DFT results

Compound; Symmetry; System; Functional; Result
cubic LiZrRhSn; F4̄3m, No. 216; -; GGA-PBEsol; enthalpy of formation -0.8 eV per atom
cubic ScRh₃C(100) slab; Pm3̄m, No. 221; Rh₂C termination above ScRh; r²SCAN; work function φ 5.3 eV